With DFT (r2SCAN), we obtain for YbCoO3 (Pnma) a theoretical density of 9.27 g/cc, a decomposition energy (negative if stable) of 14 meV per atom and an E_coh per atom of 5.44 eV/atom.